Computed values

TiN(001) bonded to Ru-terminated RuSi(111) (caesium chloride structure) | r²SCAN+rVV10 | work of interfacial separation per unit area 2.60 J/m2 | Wad (capped at 2γ_metal) 2.60 J/m2 | vertical distance across the interface 1.80 Å
triclinic CuCa₂BaF₈ in No. 2 | DFT-r2SCAN | heat of formation -3.56 eV per atom
monoclinic CuCa₂Cs₃Cl₉ in No. 12 | r²SCAN+rVV10 | electron DOS mass mde 3.5 m_0 | conduction-band effective DOS at 300 K 1.7e+20 cm^-3 | gap to the next-higher conduction band in the same spin channel 4.73 eV | energy separation to the opposite-spin conduction band minimum 4.62 eV | valence-band hole effective mass 8.9 m_0 | hole density-of-states effective mass 5.2 m_0
Rh5Pt3 in P4/mmm, (110) surface, 9.6 Å film | DFT-PBEsol | surface formation energy 2.61 J/m2